{"formula": "KUGeO5", "sg": "C2/c", "xc": "r2SCAN+U", "electron DOS effective mass [m0]": 5.7, "effective conduction band density of states (300 K) [cm⁻³]": 3.4e+20, "separation between the lowest conduction band and the next one of the same spin [eV]": 0.05, "hole DOS effective mass [m0]": 39, "effective density of states in the valence band at room temperature [cm⁻³]": 6.2e+21, "VB1–VB2 splitting in the spin channel of the VBM [eV]": 1.08}
{"formula": "K₃AuS₂", "sg": "R3̄c, rhombohedral", "xc": "r2SCAN+rVV10", "electron DOS effective mass [m0]": 0.77, "effective conduction band density of states (300 K) [cm⁻³]": 1.7e+19, "energy of the next conduction band above the lowest one [eV]": 0.60, "hole effective mass [m0]": 10, "hole DOS effective mass [m0]": 20, "effective density of states in the valence band at room temperature [cm⁻³]": 2.2e+21}